First-principles data

When Ta_Zr (site 1 of 2) in HfZr6In in P-6m2 (16.7% Ta) is calculated with r2SCAN, the lattice constant a is 6.305 Å, the lattice constant c is 5.107 Å, the mean distance from the doped site to its 12 nearest neighbours is 3.144 Å and the change in volume per atom is -3.402 %.
When Rh2PdZn3 in P4/mmm (at 8 GPa) is calculated with r2SCAN, the lattice constant a is 2.962 Å, the lattice constant c is 8.858 Å, the density is 10.86 g/cm³, the mean distance to the nearest neighbour is 2.550 Å, the shortest distance from Pd to its first shell of neighbours is 2.592 Å and the longest distance from Pd to its first shell of neighbours is 2.592 Å.